Simulation summary

## Ba₂ZnSb₂ (Ibam, No. 72), point defect La_Ba
r2SCAN+rVV10 with HSE06 band edges results
E(+1/0) - E_VBM: 0.77 eV
E_CBM - E(+1/0): 0.03 eV

## MgCd₂ZnTe₄ (I4̄, No. 82), at T = 300 K
r2SCAN+rVV10 results
median mean free path (MFP) of heat-conducting phonons: 190 nm
median group velocity of heat-carrying phonons: 1.7 km s⁻¹
median phonon lifetime (heat-carrying modes): 93 ps

## Y₃Sb₂Te (I4/mmm, No. 139)
DFT (PBEsol) results
line resistivity at 8 nm linewidth and 300 K (square cross-section, spin-orbit effects included): 38.0 uOhm cm

## Ta(110)/BaO(001)
r2SCAN+rVV10 with HSE06 band edges results
Schottky barrier to the conduction band: -0.35 eV

## BaPdPtGa₅ (Imm2, No. 44)
DFT (r2SCAN) results
mean Bader atomic volume of barium: 25.6 Å3
mean Bader atomic volume of palladium: 21.3 Å3
mean Bader atomic volume of platinum: 24.5 Å3
mean Bader atomic volume of gallium: 17.4 Å3

## ordered Ba₀.₅Sr₀.₅O (R3̄m, No. 166)
DFT (r2SCAN) results
remark: no self-trapped carrier was found
E_ST (electron): 0.00 eV

## LaP₅ (P2₁/m, No. 11)
DFT (r2SCAN) results
bulk modulus K: 40 GPa

## CaMgTe₂ (R3̄m, No. 166), -3.6% biaxial strain parallel to (0001)
PBEsol+D3(BJ) results
calculated band gap: 1.37 eV